Calculated properties

At the r2SCAN level, Ba3Zn8Ga3 (C2/m) shows a unit cell volume of 630.8 Å³ and a number of atoms in the cell of 28.